DFT-HSE06 gives a F dopant on an O site next to the O vacancy in hexagonal La₂O₃ [P3̄m1, #164] a binding energy (positive if they attract) (Fermi level at the host's own trapped hole's level) of -0.42 eV and a binding energy (positive if they attract) (Fermi level at mid-gap) of -0.42 eV.
r²SCAN+rVV10 gives Bi₃Pt₄Ba₂Sb [P4̄m2, #115] an interband ε2 (0.5 eV) of 56, an interband ε2 (0.75 eV) of 30, an interband ε2 (1 eV) of 22, an interband ε2 (1.25 eV) of 23, an interband ε2 (1.5 eV) of 17 and an interband ε2 (2 eV) of 13.
DFT-r2SCAN gives Co₁₂TmB₆ [R3̄m, #166] (remark: metallic, and in good metals electrons carry most of the heat) a bulk over shear modulus of 1.90, a longitudinal sound speed of 6.60 km/s, a transverse sound speed of 3.67 km/s, a mean sound speed of 4.09 km/s, a Debye temperature of 571 K and a minimum lattice thermal conductivity of 1.7 W/(m K).
r²SCAN+rVV10 predicts that K₅H₃Cl₂ [C2/m, #12] has a hole mass (along b) of 3.7 m_e, a hole mass (at 4° from a) of 6.2 m_e and a hole mass (at 4° from the normal to the ab plane) of 20 m_e.